First-principles data

NdCrGe3 (P63/mmc) | r²SCAN | arithmetic mean of the phonon frequencies 155 cm-1 | first-moment Debye temperature 296 K | widest gap in the phonon density of states 8 cm-1 | zero-point energy (ZPE) 28.7 meV/atom | gravimetric heat capacity at constant volume (298 K) 0.286 J g⁻¹ K⁻¹
BeCd4Te5 (I-4) | r2SCAN+rVV10 | distance to the convex hull 11 meV/atom | cohesive energy per atom 2.67 eV/atom | crystal density 5.75 g/cm³ | heat of formation with spin-orbit effects included -0.486 eV/atom